DFT results

| Compound | Space group | Case | Method | Remark | Result |
|---|---|---|---|---|---|
| Mo2O7Y2 | #227 | double counting: following, bands: pbesol, kelvin: 600 | PBEsol+DMFT at 600 K, paramagnetic | - | DMFT band gap in the paramagnetic phase 0.0 eV; mass renormalisation factor within DMFT 4.62; DMFT electronic specific heat coefficient per formula unit 121.7 mJ/(mol K²); maximum single-axis long-lived local moment of the paramagnetic phase from DMFT 1.69 Bohr magnetons; maximum root-mean-square z component of the instantaneous local moment in DMFT 2.15 Bohr magnetons |
| BaO9V4 | #85 | double counting: following, bands: pbesol, kelvin: 600 | PBEsol+DMFT at 600 K, paramagnetic | - | DMFT band gap in the paramagnetic phase 1.29 eV; maximum single-axis long-lived local moment of the paramagnetic phase from DMFT 1.02 Bohr magnetons; maximum root-mean-square z component of the instantaneous local moment in DMFT 1.61 Bohr magnetons |
| F16Mn7 | #148 | - | PBEsol+DMFT at 600 K, paramagnetic | probably too wide | DMFT band gap in the paramagnetic phase 4.28 eV |